Cr1 Fe1 P1 (Pnma, no. 62) by r2SCAN meta-GGA → αa (300 K) 10.1 ppm/°C, thermal expansion coefficient along the b axis at 300 K 7.9 ppm/°C, lattice thermal expansion coefficient (1/c)(dc/dT) at 300 K 9.0 ppm/°C
Ba2 Cu1 F6 (Cmce, no. 64) by r2SCAN meta-GGA → αa (300 K) -0.9 ppm/°C, thermal expansion coefficient along the b axis at 300 K 37.0 ppm/°C, lattice thermal expansion coefficient (1/c)(dc/dT) at 300 K 41.0 ppm/°C